Simulation summary

W on Ta's site in Ba2YTaO6 [I4/m] was studied in HSE06, where its transition level above valence band (+1/0) equals 3.73 eV, its transition level below conduction band (+1/0) equals 1.34 eV, its transition level above valence band (0/-1) equals 4.25 eV, its transition level below conduction band (0/-1) equals 0.82 eV, its transition level above valence band (-1/-2) equals 4.80 eV and its transition level below conduction band (-1/-2) equals 0.26 eV. Ag2CoMnCl6 [R3, No. 146] was studied in r2SCAN+U, where its energy above hull equals 33 meV/atom and its density equals 4.16 g/cm³. GeAs2O7 [P-1, No. 2] (at 600 K) was studied in r²SCAN, where its frequency below which heat is carried (50%) equals 64 cm-1 and its frequency below which heat is carried (90%) equals 218 cm-1. Within PBE0, lanthanum-site germanium paired with a lanthanum vacancy in A-type La2O3 (remark: Ge_La–v_La can rearrange into a lower defect) is found to have a binding energy (positive if they attract) (Ge_La(+1) + v_La(-3) → Ge_La–v_La(-2)) of 0.80 eV. Within r2SCAN with spin–orbit coupling, free holes in Li6Nb2O7 [P-1, No. 2] (remark: The undoped crystal's own electrons and holes change the coefficient by 10 μV/K or more up to 10¹⁹ per cm³ at 600 K and up to 10²⁰ at 900 K, and the second set's often at heavier doping and lower temperature too. Those values hang on the gap, and on giving electrons and holes the same relaxation time. r2SCAN usually makes a gap too narrow. HSE06 gives these bands a gap of 1.28 eV) is found to have a highest power factor over relaxation time (300 K) of 24 ×10¹⁰ W/(m K² s), a highest power factor over relaxation time (600 K) of 45 ×10¹⁰ W/(m K² s) and a highest power factor over relaxation time (900 K) of 55 ×10¹⁰ W/(m K² s). Ga2Al4N5P [P3m1, No. 156] (+2.25% biaxial strain in the (11-20) plane, other dimensions held) was studied in PBEsol, where its lowest optical phonon at the zone centre (negative if imaginary) equals 71.04 cm⁻¹. RbAg3HfSe4 [P-43m, No. 215] was studied in r2SCAN+rVV10 shifted to the HSE06 gap, where its direct absorption at 589 nm equals 0.00 per μm and its efficiency of an ideal solar cell 0.5 μm thick by direct absorption equals 4.0 %. La2Au3Ge5 [Ibam, No. 72] was studied in r²SCAN, where its field gradient Vzz (La) equals -2.00 ×10²¹ V/m², its quadrupole coupling size (La) equals 9.96 MHz and its highest NQR line (La) equals 2.13 MHz. Within r²SCAN, Y2Mn2GeSiC [Cm, No. 8] is found to have a field gradient Vzz (Ge) of 8.73 ×10²¹ V/m², a field gradient's asymmetry (Ge) of 0.23, a quadrupole coupling size (Ge) of 41.4 MHz, a highest NQR line (Ge) of 6.87 MHz, a field gradient Vzz (Si) of 3.74 ×10²¹ V/m² and a field gradient's asymmetry (Si) of 0.12. Oxygen-site fluorine in PbAs2O6 [P-31m, No. 162] (in the growth that favours it most) was studied in r2SCAN with HSE06 band edges, where its formation energy with Fermi level in mid gap equals 0.91 eV. Within HSE06, SrMg2PbTe4 [P2/m, No. 10] is found to have a theoretical band gap of 1.30 eV. Within HSE06@PBE, the (11-20) surface of ordered Mg0.5Zn0.5S0.5Se0.5 [R3m, No. 160] (8.0 Å film) is found to have a surface electron affinity of 3.18 eV.